Computed values

| Crystal | Symmetry | measured | Theory | Remark | mh* (harmonic average over directions) [m_e] |
|---|---|---|---|---|---|
| hexagonal PbAt₂ | #186 | - | LDA+SOC | - | 0.142 |
| tetragonal Sc₂CS | #122 | - | r²SCAN | - | 0.634 |
| orthorhombic LaLu₂AlO₆ | #31 | - | r²SCAN | - | 1.507 |
| monoclinic AgBO₂ | #12 | - | LDA | - | 1.943 |
| monoclinic SnS | #11 | SnS (orthorhombic, Pnma): hole mass 0.95 m_e (density-of-states) | r2SCAN+rVV10 | - | 0.161 |
| CaAlNO | Pmc21 | - | MVS | - | 1.246 |
| orthorhombic ScIn₃O₄Cl₂Br₂ | #42 | - | r2SCAN+D3(BJ) | doubtful | 1.694 |
| trigonal Al₆AsN₅ | #157 | - | r²SCAN | doubtful | 1.723 |
| cubic Mg₂RuH₆ | #225 | - | MS2 | doubtful | 9.283 |
| orthorhombic SnHf₂SiO₈ | #71 | - | LDA | - | 1.543 |
| monoclinic InSbSTe₂ | #6 | - | vdW-DF | - | 0.483 |
| trigonal YTlSnI₆ | #149 | - | r2SCAN+SOC | - | 2.161 |